Simulation summary

ZnCu2SiS2Te2 (Fmm2) / r²SCAN / unit cell volume: 704.9 Å³ / number of atoms in the cell: 32
C6F6 (P21/c) / HSE06+D3(BJ) / unit cell volume (24 atoms): 312.3 Å³ / volume per atom: 13.01 Å³
Sr2AlTaO6 (I4/m) / PET-MAD-S 1.6 (machine-learned potential) / unit cell volume (20 atoms): 236.1 Å³
InSnO3I (Pmmm) / GGA-PBEsol / cell volume V (Z = 1): 101.9 Å³
In4AgCu (P4/mmm) / r²SCAN / volume of the unit cell (6 atoms): 134.2 Å³
Nb5SiAs2 (I4/mcm) / r²SCAN / conventional cell volume: 520.6 Å³ / number of formula units Z: 4
TaSi3C4 (Cm) / PET-OMat-S (machine-learned potential) / cell volume V: 175.2 Å³ / number of atoms in the cell: 16
SnC (Imm2) / PET-MAD-S 1.6 (machine-learned potential) / unit cell volume: 192.5 Å³ / number of atoms in the cell: 12
Ca2Sc2O5 (P4/mmm) / rigid-ion Morse (force field) / unit cell volume: 124.8 Å³ / number of formula units Z: 1 / volume per atom: 13.87 Å³
Al2BiLuO6 (P4/mmm) / MACE-MPA-0 (machine-learned potential) / unit cell volume: 104.4 Å³ / number of atoms in the cell: 10 / volume per atom: 10.44 Å³
Sn3Hf2Sc4N3 (C2/c) / r²SCAN / volume of the conventional unit cell: 807.8 Å³ / number of atoms in the cell: 48
AlCu2Ti (P4/mmm) / HSE12 / cell volume V (Z = 1): 55.26 Å³ / volume per atom: 13.81 Å³
Cs8Mg3Cd(SeO4)8·24H2O (P-1) / r²SCAN / conventional cell volume (Z = 1): 1550 Å³
In3Y5 (I4/mcm) / r²SCAN / unit cell volume (32 atoms): 914.6 Å³
RhCo15Ba16O48 (P-1) / r²SCAN+U / conventional cell volume: 1072 Å³ / number of atoms in the cell: 80 / volume per atom: 13.40 Å³
PtS2 (R-3m) / rev-vdW-DF2 / unit cell volume (hexagonal axes): 342.8 Å³ / number of atoms in the cell: 18
ThOHF (R-3m) / HSE06+D3(BJ) / cell volume V (hexagonal axes): 301.4 Å³ / number of atoms in the cell: 24
Ti4Co3CaO12 (Im-3) / r²SCAN+U / volume of the conventional unit cell (Z = 2): 413.2 Å³
MnCu2Na2Se4 (C2/m) / r²SCAN / unit cell volume: 364.3 Å³ / number of formula units Z: 2
La12Ni6Ge (Im-3) / r²SCAN / cell volume: 1045 Å³ / number of atoms in the cell: 38 / volume per atom: 27.51 Å³
CuNbTaHf (F-43m) / HSE / cell volume: 277.8 Å³ / number of formula units Z: 4 / volume per atom: 17.36 Å³
AlGaAu2Ba (I-4m2) / PET-OMAD-S (machine-learned potential) / unit cell volume: 223.5 Å³ / number of formula units Z: 2
MnWB (Pmma) / r²SCAN / unit cell volume: 191.3 Å³ / number of atoms in the cell: 18
NbN (P63mc) / PET-MAD-S 1.6 (machine-learned potential) / unit cell volume (Z = 2): 52.32 Å³